## RhSr3H4O (P4/mmm, No. 123)
r²SCAN+rVV10 results
total spin moment: 0.00 μB per formula unit

## Ni6FeMn (P4/mmm, No. 123)
DFT (PBE) results
net moment per formula unit: 10.00 μB

## V3CoSrO8 (R-3m, No. 166)
DFT (r2SCAN) results
magnetic moment per formula unit: 0.00 μB

## Ta2CaN4 (R-3m, No. 166)
rev-vdW-DF2 results
net magnetic moment: 0.00 μB/formula unit

## CrSiPO (P4/nmm, No. 129)
DFT (r2SCAN) results
magnetic moment: 0.00 μB per formula unit

## UNi4C2 (P21/c)
DFT (r2SCAN) results
M_tot: 1.18 μB per formula unit

## RuNi7 (P-6m2, No. 187)
DFT (r2SCAN) results
remark: another spin order may be lower
magnetic moment: 6.50 μB per formula unit

## Mn2K2Rb4O5 (P4_2/mnm, No. 136)
PBE+U results
total spin moment per formula unit: 0.00 μB

## RbTlCdSe3 (C2/c)
r²SCAN+rVV10 results
total magnetic moment: 0.00 μB/formula unit

## Ti3Si (Pm-3n, No. 223)
DFT (r2SCAN) results
remark: the magnetic order is undecided
total magnetic moment per formula unit: 0.00 μB

## Hf2B (C2/m)
DFT (r2SCAN) results
magnetic moment per formula unit: 0.00 μB

## WMoRh2O10 (Pmm2, No. 25)
DFT (PBEsol) results
remark: doubtful; another spin order may be lower
magnetic moment: 0.67 μB/formula unit

## Ba4CoCuO6 (C2/m)
DFT (PBEsol) results
remark: another spin order may be lower
magnetic moment: 2.00 μB per formula unit

## PtFe2 (P-3m1, No. 164)
r²SCAN-L results
remark: another spin order may be lower
total magnetic moment per formula unit: 6.31 μB

## SnMnBaP2 (Cmcm, No. 63)
DFT (r2SCAN) results
total spin moment: 0.00 μB/formula unit

## Pt4Sr2SiAs2 (I-4m2, No. 119)
DFT (r2SCAN) results
total spin moment per formula unit: 0.00 μB

## rock salt ScSb
r²SCAN+rVV10 results
net moment: 0.00 μB/formula unit

## Bi3O4HS (P2_1/m, No. 11)
r²SCAN+rVV10 results
total magnetic moment per formula unit: 0.00 μB

## Ga5IrU (P4/mmm, No. 123)
DFT (r2SCAN) results
total magnetic moment: 0.00 μB per formula unit

## Al15NbC8 (P3m1, No. 156)
DFT (r2SCAN) results
total magnetic moment per formula unit: 0.00 μB

## NaMnO2 (P2/c)
hybrid DFT (HSE06) results
total spin moment: 0.00 μB/formula unit

## NiFe2B (I-4, No. 82)
DFT (r2SCAN) results
net moment: 5.53 μB/formula unit

## Mg6MnAs2 (P-62c)
mBEEF results
remark: not the ground state
net magnetic moment: 3.58 μB/formula unit

## CdRbSb (P2_13, No. 198)
DFT (r2SCAN) results
magnetic moment: 0.00 μB/formula unit